Calculated properties

HSE06 gives GeAsP in Pbam a magnetic moment of 0.00 μB/formula unit.

r2SCAN gives the calcium magnesium oxide CaMgO2 in R-3m, No. 166 a magnetic moment of 0.00 μB/formula unit.

r2SCAN predicts that B4MgO10Y2 in P21/c, No. 14 has a magnetic moment of 0.00 μB/formula unit.

r2SCAN predicts that the yttrium nickel platinum silicide Y2Ni3PtSi4 in P-4m2, No. 115 has a magnetic moment of 0.6 μB/formula unit.

r2SCAN predicts that TiNi2Cd in Fm-3m has a magnetic moment of 0.00 μB/formula unit.

r2SCAN gives Ca5Pd2Pb in I4/mcm a magnetic moment of 0.00 μB/formula unit.

r2SCAN gives MnPdGe in P-62m a magnetic moment of 3.62 μB/formula unit.

PBE gives the titanium gallium oxide TiGa3O6 in R3, No. 146 (remark: another spin order may be lower) a magnetic moment of 0.94 μB/formula unit.

r²SCAN+rVV10 predicts that the cadmium zinc chloride CdZnCl4 in Pmn21, No. 31 has a magnetic moment of 0.00 μB/formula unit.

r2SCAN predicts that B6LiSi7 in Cmce, No. 64 has a magnetic moment of 0.00 μB/formula unit.

r2SCAN gives Gd3AlO6 in Cmc21 a magnetic moment of 7.0 μB/formula unit.

HSE06 gives the Mn-Cu compound MnCu5 in Cmmm, No. 65 a magnetic moment of 4.51 μB/formula unit.